r²SCAN+rVV10 gives Rh(001) on WO3(001) (monoclinic tungsten trioxide structure) a spacing of 1.61 Å.

r²SCAN predicts that triclinic Sr3Ge2B6O16 (space group P-1) has an elastic constant (C45) of -14.3 GPa, an elastic constant (C46) of 5.9 GPa and an elastic constant (C56) of 2.3 GPa.

r²SCAN with HSE06's shift predicts that a-SiBBaTiOx (Si:B:Ba:Ti = 61:26:7:6) (remark: a learned potential made the glass) has a calculated Tauc gap of 5.190 eV and a refractive index at 633 nm of 1.528.

WC gives hexagonal Li3Nb4 (space group P6/mmm) a density of states within about 0.2 eV of the Fermi level of 1.067 states/eV per atom.

r²SCAN+rVV10 gives monoclinic Cu3Te2O6Br2 (space group C2/m) (T/K = 300) a median speed (heat carriers along the worst direction) of 1.3 km/s and a median lifetime (heat carriers along the worst direction) of 16 ps.

r²SCAN gives MnPd2Cu (space group I4/mmm) an absorption of a small sphere in water (400 to 700 nm) of 12 μm²/μm³ and an absorption of a small sphere in water (700 to 1350 nm) of 5.5 μm²/μm³.

r²SCAN shifted to the HSE06 gap predicts that trigonal CsEuS2O8 (space group P-3) has a refractive index at long wavelengths of 1.59, an electronic permittivity of 2.53, a refractive index at 589 nm of 1.64, a birefringence at long wavelengths of 0.028, a birefringence at 589 nm of 0.028 and a Abbe number of 10.

r²SCAN+rVV10 gives a-Ge–As–Sb–Se (12 at.% Ge, 17 at.% As, 27 at.% Sb and 44 at.% Se) (remark: a learned potential made the glass; its conductivities tend to be high) a Cahill-Pohl minimum thermal conductivity at 300 K of 0.28 W/(m K), a Cahill-Pohl minimum thermal conductivity at high temperature of 0.29 W/(m K), a longitudinal speed of sound of 2.37 km/s and a transverse speed of sound of 1.28 km/s.